Simulation summary

PET-OMat-S (machine-learned potential) gives Zr3Ti3Ge2Si (P-62m) a cell volume (Z = 1) of 162.5 Å³.
r²SCAN+rVV10 gives LiBaSb (No. 194) a unit cell volume of 190.2 Å³, a number of atoms in the cell of 6 and a volume per atom of 31.70 Å³.